Computed values

According to PBEsol+DMFT, ZrHf4Co [P4/mmm] (+1.2% uniaxial strain along [001]) has an electronic specific heat coefficient Cel/T of 17.700 mJ/(mol K²).